Calculations on tetragonal HgCu2SbS4 in I-42m with DFT-PBEsol yield a volume of the conventional unit cell (Z = 2) of 343.4 Å³.
With DFT-r2SCAN, we obtain for rhombohedral RbAgCd4As2 in R-3m a volume of the conventional unit cell (hexagonal axes, Z = 3) of 652.1 Å³.
With MACE-MPA-0 (machine-learned potential), we obtain for tetragonal Nb5WMn4 in P4/mmm a volume of the conventional unit cell of 150.5 Å³ and a number of atoms in the cell of 10.
Calculations on Rh4CoSi2 in R-3m with DFT-r2SCAN yield a volume of the conventional unit cell (hexagonal axes) of 281.6 Å³ and a number of atoms in the cell of 21.
Calculations on CdTiO3 in R3c with DFT-PBEsol yield a volume of the conventional unit cell (hexagonal axes) of 335.9 Å³ and a number of atoms in the cell of 30.
Calculations on rhombohedral In2Ga2P3Bi in R3m with DFT-r2SCAN yield a volume of the conventional unit cell (hexagonal axes) of 619.0 Å³, a number of atoms in the cell of 24 and a volume per atom of 25.79 Å³.
With r2SCAN+rVV10, we obtain for tetragonal Sc6Cu4AlIn in I4/mmm a volume of the conventional unit cell of 434.2 Å³ and a number of formula units Z of 2.
Calculations on monoclinic CsKCd2SPo2 in Cm with DFT-r2SCAN yield a volume of the conventional unit cell of 526.0 Å³ and a number of formula units Z of 2.
Calculations on monoclinic ZnRh2SnO6 in Cm with r2SCAN+rVV10 yield a volume of the conventional unit cell of 1806 Å³ and a number of atoms in the cell of 160.
With rVV10, we obtain for CSe2 in Cmce a volume of the conventional unit cell (Z = 4) of 333.4 Å³ and a volume per atom of 27.78 Å³.
Calculations on Sc3InO6 in P-3m1 with DFT-r2SCAN yield a volume of the conventional unit cell of 125.2 Å³, a number of formula units Z of 1 and a volume per atom of 12.52 Å³.
With HSEsol, we obtain for monoclinic Co2P2SeS in P2_1 a volume of the conventional unit cell (12 atoms) of 159.7 Å³.
Calculations on monoclinic NbZrW2C4 in P2/m with DFT-r2SCAN yield a volume of the conventional unit cell of 88.99 Å³ and a number of atoms in the cell of 8.
Calculations on InGaNAs in P3m1 with DFT-PBE yield a volume of the conventional unit cell (4 atoms) of 78.98 Å³.
With GFN1-xTB (tight binding), we obtain for R8 Ge in R-3 a volume of the conventional unit cell (hexagonal axes) of 538.1 Å³, a number of atoms in the cell of 24 and a volume per atom of 22.42 Å³.
Calculations on rhombohedral Ti5Si in R32 with DFT-r2SCAN yield a volume of the conventional unit cell (hexagonal axes, 18 atoms) of 291.1 Å³ and a volume per atom of 16.17 Å³.